[r2SCAN+rVV10] K₂CuCrS₄ [Fddd]: magnetic moment per atom = 0.12 Bohr magnetons per atom
[r2SCAN with spin-orbit coupling] SrPt [P6₃/mmc]: signed inversion gap at the r2SCAN level (positive if normal, negative if inverted) = -1.64 eV
[HSE06 hybrid DFT] VCu4 [C2/m] (remark: not the ground state): formation enthalpy = 0.02 eV atom⁻¹
[r2SCAN meta-GGA] Hf₃NbSn₂C₂ [P3m1]: R(450 nm) = 47 %, R(550 nm) = 46 %, R(633 nm) = 47 %, R(650 nm) = 48 %
[r2SCAN meta-GGA] Ba₂Sn₃Ge₂ [C2/m]: R(450 nm) = 51 %, R(550 nm) = 48 %, R(633 nm) = 49 %, R(650 nm) = 48 %
[r2SCAN meta-GGA] Ca3LaZn8 [R3m]: C11 = 103 GPa, C12 = 33.9 GPa, C13 = 30.1 GPa, C33 = 104 GPa, C44 = 32.6 GPa, C14 = -4.3 GPa
[r2SCAN with spin–orbit coupling] YOF [P2₁/c], electron transport: Seebeck coefficient S at T = 300 K and doping concentration 1e+18 cm⁻³ = -416 uV/K, Seebeck coefficient S at T = 300 K and doping concentration 1e+19 cm⁻³ = -224 uV/K, Seebeck coefficient S at T = 300 K and doping concentration 1e+20 cm⁻³ = -76 uV/K, Seebeck coefficient S at T = 300 K and doping concentration 1e+21 cm⁻³ = -39 uV/K
[r2SCAN shifted to the HSE06 gap] NaLuS₂ [R3̄m]: direct absorption onset at α = 1 μm⁻¹ = 4.34 eV, computed absorption threshold measured from the band-gap energy = 1.06 eV, direct absorption onset at α = 10 μm⁻¹ = 4.39 eV, optical absorption coefficient for vertical transitions at a wavelength of 589 nm = 0.00 per μm, ideal solar cell efficiency for a 0.5 μm thick absorber with direct absorption only = 0.0 %
[r2SCAN meta-GGA] Hf3Rh [P4/mmm]: electron occupation of the 5d subshell per hafnium atom = 3.0, DOS-weighted average of E − E_F over occupied Hf 5d states = -1.82 eV, electron occupation of the 4d subshell per rhodium atom = 8.3, DOS-weighted average of E − E_F over occupied Rh 4d states = -3.17 eV
[the study of adsorption in HSE06+D4 (starting from r2SCAN's structures)] LiSr₂Zn₂GaN₄ [Cm], (010) slab: H* adsorption energy ΔE_ads (hybrid DFT, HSE06+D4) = -1.47 eV
[PET-OMat-S (machine-learned potential)] BaSrSbI [R3m]: minimum optical phonon frequency ω_min at the Γ point (imaginary modes negative) = 42.80 cm⁻¹
[HSE06 hybrid DFT] Ba₂CaPbSe₄ [P2/m] (remark: doubtful): electron effective mass = 0.44 m_e